First-principles data

According to r2SCAN+U, a (10-10)-oriented surface of trigonal Nb6Mn3O11 (space group P-3m1) (terminated by a half-occupied layer of O over MnO) has a μ_loc (topmost Mn atoms) of 3.85 μ_B.
According to r2SCAN meta-GGA, hexagonal Sm3WO9B (space group P6_3) (at 600 K) has a wavenumber below which vibrational modes carry 50% of the heat current of 48 cm⁻¹ and a wavenumber below which vibrational modes carry 90% of the heat current of 163 cm⁻¹.